Calculated properties

We ran vdW-DF3-opt1 on rock-salt AlAs in Fm-3m and found that its unit-cell volume is 147.0 Å³, its number of formula units Z is 4 and its volume per atom is 18.37 Å³.
We ran DFT (PBE) on CsNbI<sub>3</sub> in P6<sub>3</sub>/mmc and found that its unit-cell volume (Z = 2) is 412.3 Å³.
We ran r2SCAN+rVV10 on Cs<sub>2</sub>TeF<sub>6</sub> in P31c and found that its unit-cell volume is 369.0 Å³ and its number of atoms in the cell is 18.
When Al<sub>2</sub>Sc<sub>3</sub>N<sub>5</sub> in Immm is calculated with PET-OMAD-S (machine-learned potential), the unit-cell volume (20 atoms) is 201.2 Å³.
When LiTmTa<sub>5</sub> in P6<sub>3</sub>/mmc is calculated with DFT (r2SCAN), the unit-cell volume (Z = 2) is 261.4 Å³.
We ran DFT (r2SCAN) on Ba<sub>4</sub>Pb<sub>2</sub>CuTi<sub>4</sub>TaNb<sub>2</sub>O<sub>22</sub> in P4/mmm and found that its unit-cell volume (Z = 1) is 508.7 Å³ and its volume per atom is 14.13 Å³.
We ran DFT (r2SCAN) on Ba6Pd2O in C2/c and found that its unit-cell volume is 1620 Å³ and its number of formula units Z is 4.
When W<sub>5</sub>B<sub>4</sub>C<sub>3</sub> in R3m is calculated with DFT (r2SCAN), the unit-cell volume (hexagonal axes, Z = 3) is 352.1 Å³.
We ran DFT (PBEsol) on KGaSiS4 in I-4 and found that its unit-cell volume is 342.8 Å³ and its number of atoms in the cell is 14.
When wurtzite lithium fluoride is calculated with DFT (PBEsol), the unit-cell volume is 39.80 Å³ and the number of formula units Z is 2.
We ran DFT (r2SCAN) on Y<sub>2</sub>Pd<sub>3</sub>CuSi<sub>4</sub> in P-4m2 and found that its unit-cell volume is 167.9 Å³ and its number of atoms in the cell is 10.
We ran optB88-vdW on CaMg<sub>2</sub>Bi<sub>2</sub> in P-3m1 and found that its unit-cell volume is 150.3 Å³ and its number of atoms in the cell is 5.
When stannite-type CZTSe is calculated with DFT (r2SCAN), the unit-cell volume (16 atoms) is 369.6 Å³ and the volume per atom is 23.10 Å³.
When Ti<sub>2</sub>Mo<sub>4</sub>Si<sub>5</sub> in Ibam is calculated with DFT (r2SCAN), the unit-cell volume (Z = 4) is 635.4 Å³.
We ran OFR2 on Th<sub>7</sub>Rh<sub>3</sub> in P6<sub>3</sub>mc and found that its unit-cell volume is 530.4 Å³ and its number of atoms in the cell is 20.
When Ta<sub>2</sub>Nb<sub>4</sub>As<sub>3</sub>Bi<sub>3</sub> in Cm is calculated with PET-OMat-S (machine-learned potential), the unit-cell volume (24 atoms) is 494.6 Å³.